Simulation summary

γ-cuprous bromide was studied in HSEsol, where its unit cell volume equals 178.3 Å³ and its number of formula units Z equals 4.
Cu3Co in Cmmm was studied in MEAM (force field), where its volume of the conventional unit cell (Z = 2) equals 94.07 Å³.